Ir1 Ru1 Y1 in Imma, no. 74
functional: PBEsol+DMFT
electronic heat capacity coefficient γ: 9.105 mJ/(mol K²)

Ga2 Mn1 S3 Se1 in P1, no. 1
functional: DFT-r2SCAN
isochoric heat capacity (50 K): 44.8 J/(mol K)
isochoric heat capacity (100 K): 93.1 J/(mol K)
isochoric heat capacity (200 K): 142.1 J/(mol K)
isochoric heat capacity (298 K): 158.2 J/(mol K)
isochoric heat capacity (600 K): 170.1 J/(mol K)
isochoric heat capacity (1000 K): 172.9 J/(mol K)

BaLaCu2Sb2 in P-3m1
functional: r2SCAN+rVV10
energy above hull: 51 meV/atom
cohesive energy: 4.26 eV/atom
states at Fermi level: 0.50 per eV per atom
unenhanced Sommerfeld coefficient: 7.02 mJ/(mol K²)
density: 6.74 g/cm³
formation energy with spin-orbit coupling: -0.874 eV/atom

CuGaI4 in I-4
functional: r2SCAN+rVV10
vibrational entropy (50 K): 67.2 J/(mol K)
vibrational entropy (100 K): 139.2 J/(mol K)
vibrational entropy (200 K): 231.6 J/(mol K)
vibrational entropy (298 K): 288.6 J/(mol K)
vibrational entropy (600 K): 391.8 J/(mol K)
vibrational entropy (1000 K): 468.0 J/(mol K)